{"formula": "LiH2PO4", "sg": "Pna21", "xc": "DFT (r2SCAN)", "elastic constant (C44) [GPa]": 22.6, "elastic constant (C55) [GPa]": 22.8, "elastic constant (C66) [GPa]": 23.4}
{"formula": "rubidium calcium mercury chloride Rb3CaHg2Cl9", "sg": "P-3m1", "xc": "r²SCAN+rVV10", "field gradient Vzz (Ca) [×10²¹ V/m²]": 0.028, "field gradient's asymmetry (Ca)": 0.00, "quadrupole coupling size (Ca) [MHz]": 0.028, "highest NQR line (Ca) [MHz]": 0.006}
{"formula": "copper indium gallium telluride Cu2InGaTe4", "sg": "I-42m", "xc": "r²SCAN + SOC", "remark": "The undoped crystal's own electrons and holes change the coefficient by 10 μV/K or more up to 10¹⁸ per cm³ at 300 K, up to 10¹⁹ at 600 K and up to 10²⁰ at 900 K, and the second set's often at heavier doping and lower temperature too. Those values, of which some even have their sign reversed, hang on the gap, and on giving electrons and holes the same relaxation time. r2SCAN usually makes a gap too narrow. HSE06 gives these bands a gap of 0.62 eV", "undoped conductivity over relaxation time (a, 300 K) [×10¹⁸ per Ω m s]": 0.096, "undoped conductivity over relaxation time (a, 600 K) [×10¹⁸ per Ω m s]": 1.0, "undoped conductivity over relaxation time (a, 900 K) [×10¹⁸ per Ω m s]": 3.0, "undoped conductivity over relaxation time (c, 300 K) [×10¹⁸ per Ω m s]": 0.090, "undoped conductivity over relaxation time (c, 600 K) [×10¹⁸ per Ω m s]": 0.93, "undoped conductivity over relaxation time (c, 900 K) [×10¹⁸ per Ω m s]": 2.6}
{"formula": "CaNi2GeN", "sg": "Cmcm", "xc": "DFT (r2SCAN)", "site moments (Ni) [μB]": 0.24, "site moments (N) [μB]": 0.21}
{"formula": "CsRb2Al3F12", "sg": "R-3m", "xc": "r²SCAN shifted to the HSE06 gap", "refractive index at long wavelengths": 1.41, "electronic permittivity": 1.99, "refractive index at 589 nm": 1.42, "birefringence at long wavelengths": 0.002, "birefringence at 589 nm": 0.002, "Abbe number": 120}
{"formula": "barium gold fluoride BaAuF6", "sg": "P-1", "xc": "DFT (r2SCAN)", "elastic constant (C45) [GPa]": 2.1, "elastic constant (C46) [GPa]": 3.0, "elastic constant (C56) [GPa]": 8.1}
{"formula": "potassium sodium vanadium bromide K3NaVBr6", "sg": "R-3m", "xc": "r²SCAN+U+rVV10", "net magnetic moment [μB/atom]": 0.0}
{"formula": "Sc4SiSb", "sg": "P2_1/m", "xc": "DFT (r2SCAN)", "field gradient Vzz (Si) [×10²¹ V/m²]": 2.88, "field gradient's asymmetry (Si)": 0.55, "field gradient Vzz (Sb) [×10²¹ V/m²]": 15.0, "field gradient's asymmetry (Sb)": 0.33, "quadrupole coupling size (Sb) [MHz]": 197, "highest NQR line (Sb) [MHz]": 58.0}
{"formula": "CuSbF5", "sg": "C2/c", "xc": "r²SCAN+U+rVV10", "theoretical least direct gap [eV]": 2.95, "theoretical band gap with spin-orbit coupling [eV]": 2.86}
{"formula": "sodium yttrium manganese sulfide Na3Y3MnS8", "sg": "R-3m", "xc": "DFT (r2SCAN)", "formation energy [eV/atom]": -1.8}
{"formula": "strontium rhodium gallium arsenide Sr2Rh4GaAs3", "sg": "P-4m2", "xc": "DFT (r2SCAN)", "plasma frequency [eV]": 3.47, "rms Fermi velocity [×10⁵ m/s]": 4.15, "resistivity times mean free path [×10⁻¹⁶ Ω m²]": 18.4, "lowest plasma frequency [eV]": 2.71, "highest plasma frequency [eV]": 3.80, "resistivity times mean free path along best axis [×10⁻¹⁶ Ω m²]": 15.5}
{"formula": "V6RuGa", "sg": "Pm-3", "xc": "DFT (r2SCAN)", "field gradient Vzz (V) [×10²¹ V/m²]": -3.71, "field gradient's asymmetry (V)": 0.36, "quadrupole coupling size (V) [MHz]": 4.67, "highest NQR line (V) [MHz]": 0.988, "field gradient Vzz (Ru) [×10²¹ V/m²]": 0.00, "field gradient Vzz (Ga) [×10²¹ V/m²]": 0.00}